Calculations on Hf2ON2 in I4/mmm, No. 139 with DFT (r2SCAN) yield a 11 component of the elastic stiffness tensor in Voigt notation of 209 GPa, a 12 component of the elastic stiffness tensor in Voigt notation of 146 GPa, a 13 component of the elastic stiffness tensor in Voigt notation of 132 GPa, a 33 component of the elastic stiffness tensor in Voigt notation of 278 GPa, a 44 component of the elastic stiffness tensor in Voigt notation of 22.5 GPa and a 66 component of the elastic stiffness tensor in Voigt notation of 140 GPa. Calculations on calcium metavanadate in C2/m, No. 12 with DFT (r2SCAN) yield a 11 component of the elastic stiffness tensor in Voigt notation of 38.4 GPa, a 12 component of the elastic stiffness tensor in Voigt notation of 8.1 GPa, a 13 component of the elastic stiffness tensor in Voigt notation of 21.2 GPa, a 22 component of the elastic stiffness tensor in Voigt notation of 186 GPa, a 23 component of the elastic stiffness tensor in Voigt notation of 40.1 GPa and a 33 component of the elastic stiffness tensor in Voigt notation of 69.7 GPa. Calculations on Ca2Co2Ge2N in C2/m, No. 12 with DFT (r2SCAN) yield a 46 component of the elastic stiffness tensor in Voigt notation of 10.8 GPa. Calculations on Mg2In2Se5 in P-3m1 with r2SCAN+rVV10 yield a 11 component of the elastic stiffness tensor in Voigt notation of 80.3 GPa, a 12 component of the elastic stiffness tensor in Voigt notation of 33.7 GPa, a 13 component of the elastic stiffness tensor in Voigt notation of 16.7 GPa, a 33 component of the elastic stiffness tensor in Voigt notation of 55.0 GPa, a 44 component of the elastic stiffness tensor in Voigt notation of 11.6 GPa and a 14 component of the elastic stiffness tensor in Voigt notation of 3.7 GPa. Calculations on Ba3Sc2F12 in P4/mbm with DFT (r2SCAN) yield a 11 component of the elastic stiffness tensor in Voigt notation of 114 GPa, a 12 component of the elastic stiffness tensor in Voigt notation of 39.1 GPa, a 13 component of the elastic stiffness tensor in Voigt notation of 44.8 GPa, a 33 component of the elastic stiffness tensor in Voigt notation of 122 GPa, a 44 component of the elastic stiffness tensor in Voigt notation of 26.0 GPa and a 66 component of the elastic stiffness tensor in Voigt notation of 24.4 GPa. With DFT (r2SCAN), we obtain for Mn3Ga4 in C2/m a 46 component of the elastic stiffness tensor in Voigt notation of -7.4 GPa. With r2SCAN+U, we obtain for nickel metaphosphate in C2/c, No. 15 a 44 component of the elastic stiffness tensor in Voigt notation of 60.6 GPa, a 55 component of the elastic stiffness tensor in Voigt notation of 56.0 GPa, a 66 component of the elastic stiffness tensor in Voigt notation of 66.2 GPa, a 15 component of the elastic stiffness tensor in Voigt notation of 6.4 GPa, a 25 component of the elastic stiffness tensor in Voigt notation of -7.6 GPa and a 35 component of the elastic stiffness tensor in Voigt notation of -25.5 GPa. Calculations on Ba2Mg12Ga7 in P-3, No. 147 with DFT (r2SCAN) yield a 11 component of the elastic stiffness tensor in Voigt notation of 62.7 GPa, a 12 component of the elastic stiffness tensor in Voigt notation of 41.6 GPa, a 13 component of the elastic stiffness tensor in Voigt notation of 25.3 GPa, a 33 component of the elastic stiffness tensor in Voigt notation of 76.1 GPa, a 44 component of the elastic stiffness tensor in Voigt notation of 24.0 GPa and a 14 component of the elastic stiffness tensor in Voigt notation of -12.3 GPa. Calculations on Ti2NiPt in P4/mmm, No. 123 with DFT (r2SCAN) yield a 11 component of the elastic stiffness tensor in Voigt notation of 234 GPa, a 12 component of the elastic stiffness tensor in Voigt notation of 158 GPa, a 13 component of the elastic stiffness tensor in Voigt notation of 152 GPa, a 33 component of the elastic stiffness tensor in Voigt notation of 299 GPa, a 44 component of the elastic stiffness tensor in Voigt notation of 101 GPa and a 66 component of the elastic stiffness tensor in Voigt notation of 109 GPa. With DFT (r2SCAN), we obtain for CaAgIn3 in I4mm, No. 107 a 11 component of the elastic stiffness tensor in Voigt notation of 73.4 GPa, a 12 component of the elastic stiffness tensor in Voigt notation of 41.9 GPa, a 13 component of the elastic stiffness tensor in Voigt notation of 35.4 GPa, a 33 component of the elastic stiffness tensor in Voigt notation of 107 GPa, a 44 component of the elastic stiffness tensor in Voigt notation of 23.9 GPa and a 66 component of the elastic stiffness tensor in Voigt notation of 26.8 GPa. With r2SCAN+rVV10, we obtain for C16H16CoN2O4 in P-1 a 44 component of the elastic stiffness tensor in Voigt notation of 26.5 GPa, a 55 component of the elastic stiffness tensor in Voigt notation of 10.6 GPa, a 66 component of the elastic stiffness tensor in Voigt notation of 12.0 GPa, a 14 component of the elastic stiffness tensor in Voigt notation of -2.9 GPa, a 15 component of the elastic stiffness tensor in Voigt notation of -0.7 GPa and a 16 component of the elastic stiffness tensor in Voigt notation of 3.2 GPa. Calculations on Mo5Mn5Si6 in Amm2, No. 38 with DFT (r2SCAN) yield a 44 component of the elastic stiffness tensor in Voigt notation of 114 GPa, a 55 component of the elastic stiffness tensor in Voigt notation of 92.1 GPa and a 66 component of the elastic stiffness tensor in Voigt notation of 85.8 GPa. With DFT (r2SCAN), we obtain for Ni3Ga in P63/mmc a 11 component of the elastic stiffness tensor in Voigt notation of 321 GPa, a 12 component of the elastic stiffness tensor in Voigt notation of 154 GPa, a 13 component of the elastic stiffness tensor in Voigt notation of 122 GPa, a 33 component of the elastic stiffness tensor in Voigt notation of 371 GPa and a 44 component of the elastic stiffness tensor in Voigt notation of 67.9 GPa. With DFT (r2SCAN), we obtain for PtB in P-1 a 44 component of the elastic stiffness tensor in Voigt notation of 146 GPa, a 55 component of the elastic stiffness tensor in Voigt notation of 88.2 GPa, a 66 component of the elastic stiffness tensor in Voigt notation of 115 GPa, a 14 component of the elastic stiffness tensor in Voigt notation of -27.3 GPa, a 15 component of the elastic stiffness tensor in Voigt notation of -15.2 GPa and a 16 component of the elastic stiffness tensor in Voigt notation of 23.4 GPa. With DFT (r2SCAN), we obtain for ordered Hf0.5Ti0.5Cu2 in Cmmm, No. 65 a 44 component of the elastic stiffness tensor in Voigt notation of 68.6 GPa, a 55 component of the elastic stiffness tensor in Voigt notation of 3.0 GPa and a 66 component of the elastic stiffness tensor in Voigt notation of 68.4 GPa. Calculations on Fe4Rh in I4/m, No. 87 with DFT (r2SCAN) yield a 11 component of the elastic stiffness tensor in Voigt notation of 274 GPa, a 12 component of the elastic stiffness tensor in Voigt notation of 141 GPa, a 13 component of the elastic stiffness tensor in Voigt notation of 158 GPa, a 33 component of the elastic stiffness tensor in Voigt notation of 269 GPa, a 44 component of the elastic stiffness tensor in Voigt notation of 109 GPa and a 66 component of the elastic stiffness tensor in Voigt notation of 70.0 GPa. Calculations on La8CSe4S3 in R-3m, No. 166 with r2SCAN+rVV10 yield a 11 component of the elastic stiffness tensor in Voigt notation of 136 GPa, a 12 component of the elastic stiffness tensor in Voigt notation of 42.6 GPa, a 13 component of the elastic stiffness tensor in Voigt notation of 61.6 GPa, a 33 component of the elastic stiffness tensor in Voigt notation of 121 GPa, a 44 component of the elastic stiffness tensor in Voigt notation of 63.4 GPa and a 14 component of the elastic stiffness tensor in Voigt notation of -25.8 GPa. Calculations on Ag3CuS2 in I41/a with DFT (r2SCAN) yield a 11 component of the elastic stiffness tensor in Voigt notation of 50.0 GPa, a 12 component of the elastic stiffness tensor in Voigt notation of 27.8 GPa, a 13 component of the elastic stiffness tensor in Voigt notation of 47.6 GPa, a 33 component of the elastic stiffness tensor in Voigt notation of 96.6 GPa, a 44 component of the elastic stiffness tensor in Voigt notation of 8.3 GPa and a 66 component of the elastic stiffness tensor in Voigt notation of 11.6 GPa. With DFT (r2SCAN), we obtain for ScWB3 in Cmcm, No. 63 a 44 component of the elastic stiffness tensor in Voigt notation of 244 GPa, a 55 component of the elastic stiffness tensor in Voigt notation of 258 GPa and a 66 component of the elastic stiffness tensor in Voigt notation of 263 GPa. Calculations on Rh2IrGe4 in C2/m, No. 12 with DFT (r2SCAN) yield a 11 component of the elastic stiffness tensor in Voigt notation of 212 GPa, a 12 component of the elastic stiffness tensor in Voigt notation of 98.9 GPa, a 13 component of the elastic stiffness tensor in Voigt notation of 78.0 GPa, a 22 component of the elastic stiffness tensor in Voigt notation of 162 GPa, a 23 component of the elastic stiffness tensor in Voigt notation of 117 GPa and a 33 component of the elastic stiffness tensor in Voigt notation of 246 GPa. Calculations on SmRhZn in Pnma, No. 62 with DFT (r2SCAN) yield a 44 component of the elastic stiffness tensor in Voigt notation of 46.7 GPa, a 55 component of the elastic stiffness tensor in Voigt notation of 29.9 GPa and a 66 component of the elastic stiffness tensor in Voigt notation of 29.3 GPa. Calculations on K4CdV5O15Cl in P4, No. 75 with DFT (r2SCAN) yield a 11 component of the elastic stiffness tensor in Voigt notation of 99.4 GPa, a 12 component of the elastic stiffness tensor in Voigt notation of 42.9 GPa, a 13 component of the elastic stiffness tensor in Voigt notation of 19.4 GPa, a 33 component of the elastic stiffness tensor in Voigt notation of 37.0 GPa, a 44 component of the elastic stiffness tensor in Voigt notation of 13.4 GPa and a 66 component of the elastic stiffness tensor in Voigt notation of 28.7 GPa. Calculations on CoRu2Al3 in P4/mmm, No. 123 with DFT (r2SCAN) yield a 11 component of the elastic stiffness tensor in Voigt notation of 311 GPa, a 12 component of the elastic stiffness tensor in Voigt notation of 135 GPa, a 13 component of the elastic stiffness tensor in Voigt notation of 138 GPa, a 33 component of the elastic stiffness tensor in Voigt notation of 342 GPa, a 44 component of the elastic stiffness tensor in Voigt notation of 133 GPa and a 66 component of the elastic stiffness tensor in Voigt notation of 145 GPa. With r2SCAN+rVV10, we obtain for ordered MgTe0.2Se0.8 in I-4m2, No. 119 a 11 component of the elastic stiffness tensor in Voigt notation of 75.5 GPa, a 12 component of the elastic stiffness tensor in Voigt notation of 27.5 GPa, a 13 component of the elastic stiffness tensor in Voigt notation of 42.0 GPa, a 33 component of the elastic stiffness tensor in Voigt notation of 57.9 GPa, a 44 component of the elastic stiffness tensor in Voigt notation of 23.3 GPa and a 66 component of the elastic stiffness tensor in Voigt notation of 9.9 GPa. Calculations on La4Sn2O in P21/m, No. 11 with DFT (r2SCAN) yield a 44 component of the elastic stiffness tensor in Voigt notation of 26.1 GPa, a 55 component of the elastic stiffness tensor in Voigt notation of 23.3 GPa, a 66 component of the elastic stiffness tensor in Voigt notation of 13.2 GPa, a 15 component of the elastic stiffness tensor in Voigt notation of 19.2 GPa, a 25 component of the elastic stiffness tensor in Voigt notation of -3.1 GPa and a 35 component of the elastic stiffness tensor in Voigt notation of -7.2 GPa. With DFT (r2SCAN), we obtain for HfTiMnIn in P4mm, No. 99 a 11 component of the elastic stiffness tensor in Voigt notation of 143 GPa, a 12 component of the elastic stiffness tensor in Voigt notation of 53.4 GPa, a 13 component of the elastic stiffness tensor in Voigt notation of 74.7 GPa, a 33 component of the elastic stiffness tensor in Voigt notation of 157 GPa, a 44 component of the elastic stiffness tensor in Voigt notation of 53.5 GPa and a 66 component of the elastic stiffness tensor in Voigt notation of 66.3 GPa. Calculations on Sc3AsPO in P21/m, No. 11 with DFT (r2SCAN) yield a 44 component of the elastic stiffness tensor in Voigt notation of 44.0 GPa, a 55 component of the elastic stiffness tensor in Voigt notation of 44.6 GPa, a 66 component of the elastic stiffness tensor in Voigt notation of 75.2 GPa, a 15 component of the elastic stiffness tensor in Voigt notation of -0.3 GPa, a 25 component of the elastic stiffness tensor in Voigt notation of -5.0 GPa and a 35 component of the elastic stiffness tensor in Voigt notation of -3.1 GPa. With DFT (r2SCAN), we obtain for Nb6GaSb in Pm-3, No. 200 a 11 component of the elastic stiffness tensor in Voigt notation of 301 GPa, a 12 component of the elastic stiffness tensor in Voigt notation of 113 GPa and a 44 component of the elastic stiffness tensor in Voigt notation of 45.1 GPa. Calculations on TiPt2Zn3 in C2/m, No. 12 with DFT (r2SCAN) yield a 44 component of the elastic stiffness tensor in Voigt notation of 85.7 GPa, a 55 component of the elastic stiffness tensor in Voigt notation of 50.7 GPa, a 66 component of the elastic stiffness tensor in Voigt notation of 70.6 GPa, a 15 component of the elastic stiffness tensor in Voigt notation of -12.9 GPa, a 25 component of the elastic stiffness tensor in Voigt notation of 9.5 GPa and a 35 component of the elastic stiffness tensor in Voigt notation of 18.8 GPa. Calculations on MgAu3Zn4 in Immm, No. 71 with DFT (r2SCAN) yield a 11 component of the elastic stiffness tensor in Voigt notation of 122 GPa, a 12 component of the elastic stiffness tensor in Voigt notation of 109 GPa, a 13 component of the elastic stiffness tensor in Voigt notation of 105 GPa, a 22 component of the elastic stiffness tensor in Voigt notation of 150 GPa, a 23 component of the elastic stiffness tensor in Voigt notation of 64.8 GPa and a 33 component of the elastic stiffness tensor in Voigt notation of 141 GPa. With DFT (r2SCAN), we obtain for SrIr2Al5 in Immm, No. 71 a 11 component of the elastic stiffness tensor in Voigt notation of 91.5 GPa, a 12 component of the elastic stiffness tensor in Voigt notation of 43.2 GPa, a 13 component of the elastic stiffness tensor in Voigt notation of 24.0 GPa, a 22 component of the elastic stiffness tensor in Voigt notation of 163 GPa, a 23 component of the elastic stiffness tensor in Voigt notation of 55.5 GPa and a 33 component of the elastic stiffness tensor in Voigt notation of 118 GPa. With r2SCAN+rVV10, we obtain for MnSiTe3 in R-3, No. 148 a 11 component of the elastic stiffness tensor in Voigt notation of 82.8 GPa, a 12 component of the elastic stiffness tensor in Voigt notation of 27.0 GPa, a 13 component of the elastic stiffness tensor in Voigt notation of 16.1 GPa, a 33 component of the elastic stiffness tensor in Voigt notation of 27.8 GPa, a 44 component of the elastic stiffness tensor in Voigt notation of 6.5 GPa and a 14 component of the elastic stiffness tensor in Voigt notation of 0.7 GPa.